DFT results

According to the Bethe-Salpeter equation (on r2SCAN's bands), Cs$_3$MgH$_4$F [I4/mcm] has a binding energy of the lowest singlet exciton by the Bethe-Salpeter equation of 0.882 eV, a height of the first bright exciton above the lowest singlet of 0.000 meV, a total oscillator strength of the first bright exciton of 1.21 per nm³, a best-polarised oscillator strength of the first bright exciton of 1.8 per nm³ and a height of the lowest singlet exciton above the lowest triplet of 421.7 meV.

At the DFT-PBE level, ThIrC [P4$_2$/mmc] shows a volume of 18.4 Å³/atom.

At the r2SCAN+rVV10 level, Hg$_3$Tc$_2$O$_8$ [P$\bar{1}$] shows an energy of formation of -1.14 eV/atom.

At the PET-OMAD-S (machine-learned potential) level, Sc$_2$GaC$_2$ [I4/mmm] shows a lowest optical phonon at the zone centre (negative if imaginary) of 137.6 cm⁻¹.

At the r2SCAN+U level, CsCo$_2$O$_4$ [I4/mmm] shows a net moment of 0.00 μB/atom.

According to PBE0, monoclinic HfO2 [P21/c] has a calculated band gap of 6.37 eV. In the lab, it shows a band gap of 5.8 eV (monoclinic).

At the r2SCAN+rVV10 level, La$_3$In$_3$SnTe$_7$ [R3] (remark: without LO-TO splitting) shows a top optical phonon of 140 cm-1.

At the DFT-PBE level, CaLa$_2$O$_4$ [R$\bar{3}$m] shows a net moment of 0.00 μB/atom.

At the PET-OMat, quasi-harmonic to first order (on a structure that the potential relaxed and DFT didn't) level, Th$_2$PtGe$_2$ [P6$_3$mc] shows a mean linear thermal expansion at 300 K by a learned potential of 8.1 10⁻⁶/K, a mean linear thermal expansion from 300 to 1000 K by a learned potential of 8.3 10⁻⁶/K, a thermal expansion along a at 300 K by a learned potential of 8.8 10⁻⁶/K, a thermal expansion along b at 300 K by a learned potential of 8.8 10⁻⁶/K and a thermal expansion along c at 300 K by a learned potential of 6.6 10⁻⁶/K.

At the DFT (r2SCAN) level, Cs2ZrS2Cl2 [I4/mmm] shows a volume of 31.9 Å³/atom.

At the DFT (r2SCAN) level, SrO [P6$_3$/mmc] shows an electronic permittivity of 3.57, a lowest optical vibration at Γ of 68 cm⁻¹, a highest vibration at Γ, with the longitudinal shift of 478 cm⁻¹ and a mean frequency of the polar vibrations of 227 cm⁻¹. As measured, SrO (rock-salt, Fm-3m) has an electronic permittivity of 3.2.

At the DFT-PBE level, trirutile LiNiFeF$_6$ [P4$_2$nm] shows a volume of 11.3 Å³/atom.

According to r2SCAN+rVV10, HgO [I4/mmm] has a density of 12.73 g/cm³, an energy above competing phases of 133 meV/atom, a cohesive energy of 2.11 eV/atom and a states at Fermi level of 0.23 per eV per atom. Measurements on HgO (Pnma) find a density of 11.14 g/cm³ (293 K, red form) and a cohesive energy of 401.32 kJ/mol (enthalpy of atomisation at 298 K).

At the HSE06, with the vacuum from r2SCAN+rVV10 level, a (0001)-oriented surface of LiMgCl$_3$ [P$\bar{3}$1m] (atoms: as cut) shows a surface ionisation energy by HSE06 of 8.43 eV and a surface electron affinity by HSE06 of 1.69 eV.

At the DFT-PBEsol level, MAX-phase Ti$_2$AlN (at 5 gigapascals) shows a change in volume of -2.803 %.

At the DFT (r2SCAN) level, NbMoCo$_6$ [P$\bar{6}$m2] shows a bulk modulus of 277 GPa.

At the the learned potential PET-OMATPES, at its own relaxed structure and not DFT's level, KMnSb$_2$ [I4/mmm] shows a volume, as a learned potential alone relaxes it of 31.75 Å³ per atom, a formation energy, as a learned potential alone relaxes it of -0.401 eV per atom and an energy above rivals, as a learned potential alone relaxes it of 67 meV per atom.

According to hybrid DFT (HSE06), 3R-CuAlO$_2$ has a net moment of 0.00 μB/atom.

At the DFT (r2SCAN) level, Pd6CuAl [P4/mmm] shows a density of 10.55 g/cm³, a cohesive energy of 4.35 eV/atom and a states at Fermi level of 0.642 per eV per atom.

At the DFT (r2SCAN) level, LaNi$_3$B$_2$ [P6/mmm] (NSP calculation) shows a calculated band gap of 0.00 eV.

At the DFT-PBE level, Cs$_3$EuAlTe$_4$ [P1] shows a largest atomic moment of 6.87 μB, a magnetisation of 0.18 T and a lead of parallel spins over the best other order of 0.0 meV per magnetic atom.

According to DFT (r2SCAN), LuNiC$_2$ [Amm2] has a density of 9.37 g/cm³, an energy above competing phases of -43 meV/atom, a cohesive energy of 6.47 eV/atom and a states at Fermi level of 0.22 per eV per atom.

According to r2SCAN+rVV10, rhombohedral AuLuTe2 [#166] has a volume of 27.5 Å³/atom.

At the hybrid DFT (HSE06) level, tetragonal PdO [P42/mmc] shows a calculated smallest direct gap of 0.898 eV. As measured, it has a band gap of 1.0 eV.

According to r2SCAN+rVV10, RbNa3Th2P4 [P-3m1] has a density of 4.38 g/cm³, an energy above competing phases of 59 meV/atom and a cohesive energy of 4.06 eV/atom.

At the DFT-PBE level, Li$_2$MgSn$_2$ [I4/mmm] shows a net moment of 0.00 μB/atom.

According to r2SCANh, 2H-GaP has an energy of formation of -0.54 eV/atom. Experimentally, GaP (sphalerite, F-43m) has a formation enthalpy of -24.4 kcal/mol (298 K, dissociation pressure).

According to DFT (r2SCAN), EuPaO$_4$ [I4$_1$/amd] has a density of 9.36 g/cm³ and a cohesive energy of 7.06 eV/atom.

At the DFT (r2SCAN) level, Tl$_2$CdF$_4$ [Pnnm] shows a net moment of 0.00 μB/atom.

According to time-dependent r2SCAN, UBeB$_{12}$ [F$\bar{4}$3m] has a main peak of electron energy loss by TDDFT of 24.7 eV.

At the DFT (r2SCAN) level, RbInH$_4$ [I4$_1$/a] shows a volume of 18.6 Å³/atom.

At the DFT (r2SCAN) level, Fe$_2$O(AsO$_4$) [I4$_1$/amd] shows an energy of formation of -1.48 eV/atom.